tetragonal AgGaGeS₄ (I-4, #82) was studied in r2SCAN, where its pressure coefficient of the band gap dE_g/dP equals 55.4 meV/GPa, its computed band gap volume deformation potential equals -2.21 eV and its bulk modulus B equals 39.8 GPa. SnNTe (P21/c) was studied in r2SCAN+rVV10, where its pressure coefficient of the band gap dE_g/dP equals -154 meV/GPa, its computed band gap volume deformation potential equals 1.43 eV, its computed direct band gap deformation potential ∂E_g,dir/∂ln V equals 1.27 eV and its bulk modulus B equals 9.3 GPa. Within r2SCAN, tetragonal Rb₂PdF₅ (P4/mmm, #123) is found to have a pressure coefficient of the band gap dE_g/dP of -12.8 meV/GPa, a computed band gap volume deformation potential of 0.27 eV, a computed direct band gap deformation potential ∂E_g,dir/∂ln V of 0.24 eV, a volume dependence of the magnetic moment, ∂ln m/∂ln V of 0.22 and a bulk modulus B of 21.2 GPa. Within r2SCAN+U, monoclinic Ag₃FeV₂O₈ (C2/c, #15) is found to have a pressure coefficient of the band gap dE_g/dP of -26.5 meV/GPa, a computed band gap volume deformation potential of 2.24 eV, a computed direct band gap deformation potential ∂E_g,dir/∂ln V of 2.56 eV, a volume dependence of the magnetic moment, ∂ln m/∂ln V of 0.04 and a bulk modulus B of 84.4 GPa.